DFT results

| Formula | Symmetry | Theory | Result |
|---|---|---|---|
| Li2PtO3 | Fddd | r2SCAN | volume of the unit cell (Z = 16) 892.8 Å³ |
| Ge3ZrPtS7 | I4mm | PBEsol | unit-cell volume (24 atoms) 529.0 Å³ |
| Mg2Ni2Si3 | C2/m | GAM | cell volume V (Z = 2) 185.5 Å³ |
| HfZr3TiO10 | R3m | SevenNet-0 (machine-learned potential) | conventional cell volume (hexagonal axes, 45 atoms) 490.6 Å³ |